First-principles data

| crystal | symmetry | case | functional | remark | result | measured |
|---|---|---|---|---|---|---|
| PtS4Sb | #12 | - | r2SCAN+rVV10 | - | spectral reflectance R(λ) at 450 nm 42 %; spectral reflectance R(λ) at 550 nm 38 %; spectral reflectance R(λ) at 633 nm 34 %; spectral reflectance R(λ) at 650 nm 34 % | - |
| Pb2Ti4O9F2 | C2/m | +2% biaxial strain in the (010) plane | optB88-vdW | doubtful | directionally averaged hole effective mass (harmonic mean) 3.437 m_e | - |
| Nb2Sc3Si3 | #193 | - | PBEsol | - | incompressibility 133 GPa | - |
| BaCa | P4/nmm | (110) surface, 9.9 Å film | LDA | doubtful: it includes the strain energy of another functional's geometry | specific surface energy 0.55 J/m2 | - |
| Ba2PO3N | Pnma | holes | HSE06 with spin–orbit coupling | - | absolute Seebeck coefficient S(T = 300 K) at doping level N = 1e+18 cm⁻³ 637 μV K⁻¹; absolute Seebeck coefficient S(T = 300 K) at doping level N = 1e+19 cm⁻³ 439 μV K⁻¹; absolute Seebeck coefficient S(T = 300 K) at doping level N = 1e+20 cm⁻³ 246 μV K⁻¹; absolute Seebeck coefficient S(T = 300 K) at doping level N = 1e+21 cm⁻³ 84 μV K⁻¹ | - |
| C16H17NO4 | #4 | - | r2SCAN+rVV10 | - | energy above the ground-state hull 140 meV/atom; crystal binding energy relative to isolated atoms 5.01 eV atom⁻¹; mass density 1.42 g/cm^3 | - |
| wurtzite SeZn | - | F atom occupying a Se lattice site (F_Se) | r2SCAN with HSE06 band edges | - | (+1/−1) thermodynamic transition level above the valence band edge 1.91 eV; (+1/−1) thermodynamic transition level below the conduction band edge 0.54 eV | - |
| Bi8TiF6 | C2/m | - | HSE06 | - | computed electronic band gap 1.17 eV | - |
| As3Bi | #166 | - | r2SCAN+rVV10 | metallic, and in good metals electrons carry most of the heat | B/G 2.39; longitudinal wave velocity 3.05 km/s; transverse sound velocity 1.58 km/s; Debye sound velocity vD 1.77 km/s; Debye temperature θD 177 K; minimum lattice thermal conductivity 0.39 W/(m K) | - |
| Se2Si | #72 | under 6 GPa | HSE06+D3 | - | lowest zone-center optical phonon frequency (negative if imaginary) 88.29 cm^-1 | - |
| Nb2O5 | C2 | - | HSE06 | - | ΔHf -2.75 eV atom⁻¹ | Nb2O5 (phase not stated): formation enthalpy = -1900.8 kJ/mol (298 K) |
| huntite (C4CaMg3O12) | - | (11-23) slab, top layer O, then 2 O and C, from the bulk band edges | r2SCAN | - | surface electron affinity (EA) 1.16 eV | - |